First-principles data

At the r2SCAN+rVV10 with HSE06 band edges level, Mg on Al's site in Ag2Al2Te3Se in C2 (in the growth that favours it most) shows an E_f(q = 0, E_F = E_VBM) of 1.37 eV and an E_f(q = -1, E_F = E_VBM) of 1.43 eV. According to r2SCAN with HSE06 band edges, N_O in O6ScY3 in R-3, no. 148 (site 18f at 0.03 0.21 0.4, in the growth that favours it most) has an E_f(q = +3, E_F = E_VBM) of -1.76 eV, an E_f(q = +2, E_F = E_VBM) of -0.86 eV, an E_f(q = 0, E_F = E_VBM) of 2.38 eV and an E_f(q = -1, E_F = E_VBM) of 4.75 eV. At the r2SCAN+rVV10 with HSE06 band edges level, V_Tl in LuTe2Tl in R-3m, no. 166 (in the growth that favours it most) (remark: Its formation energy is below zero at every Fermi level, so either the crystal takes up this defect in bulk, or a competing phase that would limit it isn't listed) shows an E_f(q = 0, E_F = E_VBM) of -0.30 eV and an E_f(q = -1, E_F = E_VBM) of -0.29 eV. At the r2SCAN with HSE06 band edges level, Ag on Cu's site in Cu3N in Pm-3m (in equilibrium with the phases into which the crystal would decompose) shows an E_f(q = 0, E_F = E_VBM) of 0.79 eV. At the r2SCAN with HSE06 band edges level, Sn_Bi in BiCa2O6V in Cmc2_1, no. 36 (in the growth that favours it most) shows an E_f(q = +1, E_F = E_VBM) of -0.74 eV, an E_f(q = 0, E_F = E_VBM) of 1.32 eV and an E_f(q = -1, E_F = E_VBM) of 3.55 eV. At the r2SCAN with HSE06 band edges level, V_Ag in chalcopyrite AgAlS2 (in the growth that favours it most) (remark: further charges may be stable) shows an E_f(q = +1, E_F = E_VBM) of 1.52 eV, an E_f(q = 0, E_F = E_VBM) of 1.01 eV and an E_f(q = -1, E_F = E_VBM) of 1.48 eV. At the r2SCAN with HSE06 band edges level, Sb_Rh in O6RhSbSr2 in P2_1/c, no. 14 (in the growth that favours it most) (remark: further charges may be stable) shows an E_f(q = +2, E_F = E_VBM) of -1.81 eV. At the r2SCAN+rVV10 with HSE06 band edges level, V_S in S3SeZr2 in C2/m, no. 12 (site 4i at 0.37 0 0.05, in the growth that favours it most) (remark: further charges may be stable) shows an E_f(q = +2, E_F = E_VBM) of -0.46 eV, an E_f(q = +1, E_F = E_VBM) of 0.83 eV and an E_f(q = 0, E_F = E_VBM) of 2.16 eV. At the r2SCAN+rVV10 with HSE06 band edges level, Tm_Bi in rhombohedral Bi2Se3 (in the growth that favours it most) shows an E_f(q = +2, E_F = E_VBM) of 0.90 eV and an E_f(q = 0, E_F = E_VBM) of 0.10 eV. According to r2SCAN with HSE06 band edges, V_Co in BiCoSe in P2_13, no. 198 (in the growth that favours it most) (remark: further charges may be stable) has an E_f(q = +3, E_F = E_VBM) of 1.01 eV, an E_f(q = +2, E_F = E_VBM) of 0.75 eV, an E_f(q = +1, E_F = E_VBM) of 0.65 eV, an E_f(q = 0, E_F = E_VBM) of 1.06 eV, an E_f(q = -1, E_F = E_VBM) of 1.46 eV and an E_f(q = -2, E_F = E_VBM) of 2.44 eV. According to r2SCAN with HSE06 band edges, O on F's site in SrMgF4 in Cmc21 (site 4a at 0 0.08 0.57, in the growth that favours it most) (remark: further charges may be stable) has an E_f(q = +2, E_F = E_VBM) of -1.41 eV, an E_f(q = 0, E_F = E_VBM) of 1.68 eV and an E_f(q = -1, E_F = E_VBM) of 6.08 eV. According to r2SCAN with HSE06 band edges, Cl_O in brannerite-type O6V2Zn in C2/m, no. 12 (site 4i at 0.35 0 0.89, in the growth that favours it most) has an E_f(q = +1, E_F = E_VBM) of -1.22 eV and an E_f(q = 0, E_F = E_VBM) of 1.17 eV. According to r2SCAN with HSE06 band edges, V_Bi in Bi25GaO39 in P1, no. 1 (site 1a at 0.25 0.07 0.58, in the growth that favours it most) (remark: further charges may be stable) has an E_f(q = -3, E_F = E_VBM) of 6.35 eV. At the r2SCAN with HSE06 band edges level, Mg vacancy in MgAl2TiO6 in R3 (in the growth that favours it most) shows an E_f(q = +2, E_F = E_VBM) of 2.13 eV, an E_f(q = -1, E_F = E_VBM) of 5.13 eV and an E_f(q = -2, E_F = E_VBM) of 7.07 eV. At the r2SCAN with HSE06 band edges level, Sr_i in O3SrTi in P4mm, no. 99 (in the growth that favours it most) (remark: further charges may be stable; By its imaginary polar vibration the perfect crystal would distort at 0 K, and these numbers are for the undistorted form) shows an E_f(q = +2, E_F = E_VBM) of 0.05 eV, an E_f(q = +1, E_F = E_VBM) of 3.40 eV and an E_f(q = 0, E_F = E_VBM) of 6.76 eV. At the r2SCAN with HSE06 band edges level, H_i in Ca3O6W in R-3, no. 148 (in the growth that favours it most) shows an E_f(q = +1, E_F = E_VBM) of -2.22 eV, an E_f(q = 0, E_F = E_VBM) of 1.42 eV and an E_f(q = -1, E_F = E_VBM) of 5.98 eV. At the r2SCAN with HSE06 band edges level, Hg_Al in AgAlHg2S4 in I-42m, no. 121 (in the growth that favours it most) shows an E_f(q = +1, E_F = E_VBM) of 0.61 eV, an E_f(q = 0, E_F = E_VBM) of 0.97 eV and an E_f(q = -1, E_F = E_VBM) of 1.66 eV. According to r2SCAN with HSE06 band edges, Mn_Zn in kesterite Ag2Se4SiZn (in the growth that favours it most) has an E_f(q = -1, E_F = E_VBM) of 2.76 eV. According to r2SCAN with HSE06 band edges, Te_i in gamma-O2Te (in the growth that favours it most) has an E_f(q = +4, E_F = E_VBM) of -4.83 eV, an E_f(q = +3, E_F = E_VBM) of -2.81 eV, an E_f(q = +2, E_F = E_VBM) of -1.62 eV, an E_f(q = +1, E_F = E_VBM) of 1.10 eV, an E_f(q = 0, E_F = E_VBM) of 3.19 eV and an E_f(q = -1, E_F = E_VBM) of 6.82 eV. At the r2SCAN with HSE06 band edges level, V_O in double perovskite MgMoO6Sr2 in I4/m, no. 87 (site 8h at 0.22 0.29 0, in the growth that favours it most) (remark: further charges may be stable) shows an E_f(q = +2, E_F = E_VBM) of -5.06 eV and an E_f(q = +1, E_F = E_VBM) of -2.50 eV. At the r2SCAN+rVV10 with HSE06 band edges level, N_Se in Ge2SSe in Pmc2_1, no. 26 (in the growth that favours it most) (remark: further charges may be stable) shows an E_f(q = 0, E_F = E_VBM) of 2.16 eV and an E_f(q = -1, E_F = E_VBM) of 2.42 eV. At the r2SCAN with HSE06 band edges level, Co_Hf in Cu2HfSTe2 in C2/m, no. 12 (in the growth that favours it most) (remark: further charges may be stable) shows an E_f(q = -1, E_F = E_VBM) of 1.43 eV, an E_f(q = -2, E_F = E_VBM) of 1.88 eV and an E_f(q = -3, E_F = E_VBM) of 3.05 eV. According to r2SCAN with HSE06 band edges, Li_Ca in monoclinic CaO6Sr2W (in the growth that favours it most) has an E_f(q = +1, E_F = E_VBM) of 0.60 eV, an E_f(q = 0, E_F = E_VBM) of 1.16 eV and an E_f(q = -1, E_F = E_VBM) of 2.34 eV. According to r2SCAN with HSE06 band edges, interstitial Si in Na2BeSiO4 in P21/c (in the growth that favours it most) has an E_f(q = -2, E_F = E_VBM) of 17.68 eV. At the r2SCAN+rVV10 with HSE06 band edges level, F_O in I2OTa in C2/m, no. 12 (in equilibrium with the phases into which the crystal would decompose) (remark: further charges may be stable) shows an E_f(q = +1, E_F = E_VBM) of -0.93 eV. At the r2SCAN with HSE06 band edges level, H_i in CdCu2GeS3Te in Cm, no. 8 (in the growth that favours it most) shows an E_f(q = +1, E_F = E_VBM) of 0.93 eV, an E_f(q = 0, E_F = E_VBM) of 1.79 eV and an E_f(q = -1, E_F = E_VBM) of 3.01 eV. According to r2SCAN with HSE06 band edges, B_C in C7Y4 in P2_1/c, no. 14 (site 2a at 0 0 0, in the growth that favours it most) has an E_f(q = +3, E_F = E_VBM) of 0.64 eV, an E_f(q = +2, E_F = E_VBM) of 0.92 eV, an E_f(q = +1, E_F = E_VBM) of 1.22 eV, an E_f(q = 0, E_F = E_VBM) of 1.52 eV and an E_f(q = -1, E_F = E_VBM) of 2.53 eV. At the r2SCAN with HSE06 band edges level, N_O in rosiaite-type CaO6Sb2 (in the growth that favours it most) (remark: further charges may be stable) shows an E_f(q = 0, E_F = E_VBM) of 3.52 eV and an E_f(q = -1, E_F = E_VBM) of 6.61 eV. At the r2SCAN with HSE06 band edges level, N_O in Ba2O6SrW in R-3, no. 148 (in the growth that favours it most) shows an E_f(q = +3, E_F = E_VBM) of -2.78 eV, an E_f(q = +2, E_F = E_VBM) of -1.96 eV, an E_f(q = +1, E_F = E_VBM) of -0.14 eV, an E_f(q = 0, E_F = E_VBM) of 2.13 eV and an E_f(q = -1, E_F = E_VBM) of 4.00 eV. According to r2SCAN with HSE06 band edges, F_O in BNaO8S2 in P2/c, no. 13 (site 4g at 0.16 0.15 0.99, in the growth that favours it most) has an E_f(q = +1, E_F = E_VBM) of -1.52 eV, an E_f(q = 0, E_F = E_VBM) of 1.55 eV and an E_f(q = -1, E_F = E_VBM) of 6.23 eV. According to r2SCAN with HSE06 band edges, C_O in B-type O3Sc2 (site 2a at 0 0 0, in the growth that favours it most) (remark: further charges may be stable) has an E_f(q = +4, E_F = E_VBM) of -5.18 eV, an E_f(q = +3, E_F = E_VBM) of -3.29 eV, an E_f(q = 0, E_F = E_VBM) of 3.69 eV and an E_f(q = -1, E_F = E_VBM) of 6.24 eV. At the r2SCAN with HSE06 band edges level, V_S in Ruddlesden–Popper Nd2O5S2Ti2 (in the growth that favours it most) (remark: further charges may be stable) shows an E_f(q = +2, E_F = E_VBM) of -2.01 eV, an E_f(q = +1, E_F = E_VBM) of 0.01 eV and an E_f(q = 0, E_F = E_VBM) of 2.04 eV.